Formula & Space group & System & Method & Remark & Result & experiment \\
\hline
KLiBe2F6 & I-42d & - & r²SCAN & - & high-frequency relative permittivity 1.80 & - \\
CdSbO2Cl & P21/m & - & r²SCAN & - & net magnetization 0.0 μB/atom & - \\
KFeCrO4 & Cc & - & r²SCAN+U & - & average volume per atom 16 Å³ per atom & - \\
TiWB4 & Immm & - & PBE & - & average volume per atom 9 Å³ per atom & - \\
ScZrPt2 & Amm2 & - & the RPA on formation and cohesion (on PBEsol's orbitals) & from hcp Zr & compound formation energy from RPA total energies -1.17 eV per atom & - \\
Ti5SiSb2 & I4/mcm & - & PBE & - & theoretical density 6.08 g/cm^3; energy relative to competing phases -52 meV atom⁻¹; E_coh 5.18 eV per atom; N(EF) 0.90 per eV per atom & - \\
AlSeBr & P21/c & - & r²SCAN+rVV10 & - & formation energy -1.1 eV per atom & - \\
Li2CaAu4 & I4/mmm & - & r²SCAN & - & average volume per atom 19 Å³ per atom & - \\
Li3Mn3BiAs2 & P-62m & - & r²SCAN & - & theoretical density 5.23 g/cm^3; E_coh 2.96 eV per atom & - \\
L10 AuCu & P4/mmm & (110) face, 8.0 Å thin film & EAM (force field) & - & specific surface energy 1.4 J/m² & - \\
Ti2TaNbC4 & P4/mmm & - & MACE-MPA-0 (machine-learned potential) & - & minimum optical phonon frequency ω_min at the Γ point (imaginary modes negative) 124.9 1/cm & - \\
La3Ga & P63/mmc & - & r²SCAN & - & average volume per atom 30 Å³ per atom & - \\
SrCa3S4 & Pm-3m & - & PBEsol & - & average lattice thermal conductivity at 300 K 12.54 W/(m K); mean κ_lat of the monoisotopic crystal at T = 300 K 12.88 W/(m K) & - \\
ZnGa2GeO6 & I4/m & - & MACE-MPA-0 (machine-learned potential) & - & formation energy -1.3 eV per atom & - \\
La3Pt4Ge4 & Immm & - & r²SCAN & - & theoretical density 10.50 g/cm^3; energy relative to competing phases 28 meV atom⁻¹; E_coh 5.65 eV per atom; N(EF) 0.60 per eV per atom & - \\
L10 CoNi & P4/mmm & - & PBEsol & - & phonon contribution to the resistivity at T = 300 K along the best-conducting axis 1.86 μΩ-cm; mean current spin polarization ⟨P⟩ (e-ph scattering only) 86 %; absolute value of the average spin polarisation of the phonon-limited current 86 %; phonon-limited current spin polarization P, maximized over direction 87 % & - \\
LaSb2 & Cmcm & - & r²SCAN & - & net magnetization 0.0 μB/atom & - \\
ScOBr & P4/nmm & - & r²SCAN+D4, averaged at 300 K & - & avg. mh* 1.04 m₀ & - \\
In2O2BrI & P4mm & - & B3LYP & - & computed band-gap energy 1.0 eV & - \\
BaCrPa2CN4 & Immm & - & r²SCAN & - & theoretical density 9.27 g/cm^3; E_coh 6.25 eV per atom; N(EF) 0.148 per eV per atom & - \\
IrTe3 & R-3c & - & rev-vdW-DF2 & - & formation energy -0.2 eV per atom & - \\
InSnF3 & Cm & - & rev-vdW-DF2 & - & net magnetization 0.0 μB/atom & - \\
CsMnZrAsS2 & Cmcm & - & r²SCAN+rVV10 & - & theoretical density 4.48 g/cm^3; E_coh 4.58 eV per atom & - \\
rock-salt LuN & - & - & HSE06 & - & computed band-gap energy 0.8 eV & band gap = 1.55 eV (rock-salt) \\